DFT results

With r2SCAN, we obtain for an ultrathin sheet of WNbTe4 a formation energy from the elements of -0.3 eV atom⁻¹.

With r2SCAN, we obtain for Zn3Mn [I4/mmm, tetragonal] a formation energy from the elements of -0.1 eV atom⁻¹.

With r2SCAN, we obtain for Au6Sr5 [Cmmm, orthorhombic] a formation energy from the elements of -0.8 eV atom⁻¹.

Calculations on Sn2V3Nb3 [Pmm2, orthorhombic] with r2SCAN yield a formation energy from the elements of -0.1 eV atom⁻¹.

With r2SCAN, we obtain for CuAgAsO4 [I-4, tetragonal] a formation energy from the elements of -0.9 eV atom⁻¹.

With r2SCAN, we obtain for PbCsBrF2 [Cmcm, orthorhombic] a formation energy from the elements of -2.3 eV atom⁻¹.

Calculations on Y3Sc2Sn3 [P63/mcm] with r2SCAN yield a formation energy from the elements of -0.8 eV atom⁻¹.

With AM05, we obtain for ScHfPtZn [P4mm] a formation energy from the elements of -0.7 eV atom⁻¹.

Calculations on MnCu2Al3 [Cmmm] with HSE06 (remark: doubtful: it relaxed to a cell whose proportions differ from the given one's by over 8%) yield a formation energy from the elements of -0.2 eV atom⁻¹.

Calculations on BeHgGeTe4 [I-4] with HSE06 yield a formation energy from the elements of -0.2 eV atom⁻¹.

Calculations on Co3N22H8 [P2_1/c, monoclinic] with r2SCAN yield a formation energy from the elements of 0.2 eV atom⁻¹.

Calculations on As2OS2 [C2/m, monoclinic] with LDA (remark: doubtful: it includes the strain energy of another functional's geometry) yield a formation energy from the elements of -0.6 eV atom⁻¹.

With r2SCAN, we obtain for Al2Zr2Hf3Si2 [P2_1/c, monoclinic] a formation energy from the elements of -0.7 eV atom⁻¹.

Calculations on NpUMn2O8 [Cmmm, orthorhombic] with r2SCAN+U yield a formation energy from the elements of -2.8 eV atom⁻¹.

With r2SCAN, we obtain for Mo5N4 [P6_3/mmc, hexagonal] a formation energy from the elements of -0.4 eV atom⁻¹.

Calculations on D022 Ni3V with PBE yield a formation energy from the elements of -0.2 eV atom⁻¹.

Calculations on CdLi2SiO4 [Pnma, orthorhombic] with r2SCAN yield a formation energy from the elements of -2.4 eV atom⁻¹.

With r2SCAN, we obtain for MnMgBi2S4Br2 [C2/m, monoclinic] a formation energy from the elements of -1.0 eV atom⁻¹.

Calculations on AgPS2 [C2/c, monoclinic] with r2SCAN yield a formation energy from the elements of -0.2 eV atom⁻¹.

With SCAN, we obtain for SnGaV4 [P4/mmm, tetragonal] (remark: doubtful: it includes the strain energy of another functional's geometry) a formation energy from the elements of -0.2 eV atom⁻¹.

Calculations on monoclinic YK3F6 with PBEsol yield a formation energy from the elements of -3.3 eV atom⁻¹.

Calculations on Sn2Co2Ba [C2/c, monoclinic] with r2SCAN yield a formation energy from the elements of -0.1 eV atom⁻¹.

With r2SCAN+rVV10, we obtain for Cd(BrO3)2·2H2O [P2_12_12_1, orthorhombic] a formation energy from the elements of -0.6 eV atom⁻¹.

With HSE06, we obtain for LaMg2Li [Fm-3m, cubic] (remark: doubtful: it includes the strain energy of another functional's geometry) a formation energy from the elements of -0.1 eV atom⁻¹.

Calculations on GeIrSe4 [C2/m] with r2SCAN+rVV10 yield a formation energy from the elements of -0.3 eV atom⁻¹.

With r2SCAN, we obtain for Rh2RuFeLa4Ge8 [Cm, monoclinic] a formation energy from the elements of -0.8 eV atom⁻¹.

With HSE06, we obtain for Co2LaAs2 [I4/mmm, tetragonal] (remark: doubtful) a formation energy from the elements of -0.8 eV atom⁻¹.

With r2SCANh, we obtain for ZrCa4N4 [I4/m, tetragonal] a formation energy from the elements of -1.0 eV atom⁻¹.

With PBEsol, we obtain for Cs2SCl4IBr [I4mm] a formation energy from the elements of -1.1 eV atom⁻¹.

Calculations on Na2MgHfO4 [P2/m] with r2SCAN yield a formation energy from the elements of -2.8 eV atom⁻¹.

Calculations on ZrAg3KSeS3 [R3m, rhombohedral] with MACE-MPA-0+D3(BJ) (machine-learned potential) yield a formation energy from the elements of -0.8 eV atom⁻¹.

With r2SCAN, we obtain for Rh3Ti2Y [P4/mmm, tetragonal] a formation energy from the elements of -0.8 eV atom⁻¹.